DFT results

Within r2SCAN+rVV10, averaged at 300 K, CaIrO3-type Al2O3 in Cmcm is found to have a direction-averaged hole mass of 1.19 m_0.
Within a calculation of effective masses (r2SCAN on HSE06+D3's structure, without spin-orbit coupling), Dy2GeI2 in R-3m is found to have a direction-averaged hole mass of 0.74 m_0, a hole effective mass in the lightest direction of 0.53 m_0, a mh* along the heaviest direction of 3.98 m_0, a valence-band DOS effective mass of 1.53 m_0, a separation ΔE between the top valence band and the next lower band at the hole band edge of 0.00 eV and a minimum splitting between the top two valence bands near the VBM of 0.00 eV.
Within r2SCAN, averaged at 300 K, over all directions, SnAl2Se in I-42d is found to have a direction-averaged hole mass of 1.11 m_0.
Within r2SCAN+rVV10, without spin-orbit coupling, averaged at 300 K, over all directions, InCd2AgSe4 in I-42m is found to have a direction-averaged hole mass of 0.68 m_0.